| compound | space group | case | method | result |
|---|---|---|---|---|
| Sc₆TaSbO₂ | Fm-3m, No. 225 | with the lattice vectors of Sc₆TaNbO₂ | HSE12s | lowest optical-branch frequency at the BZ center (negative for an imaginary mode) 80.18 cm^-1 |
| GaAl₃N₄ | R-3m, No. 166 | - | r2SCAN | lowest optical-branch frequency at the BZ center (negative for an imaginary mode) 159.8 cm^-1; average lattice thermal conductivity at 300 K 21.10 W/(m K); in-plane (⊥ c) lattice thermal conductivity at 300 K 25.07 W/(m K); κL,c(300 K) 13.16 W/(m K); directionally averaged lattice thermal conductivity at 300 K without isotope scattering 21.24 W/(m K) |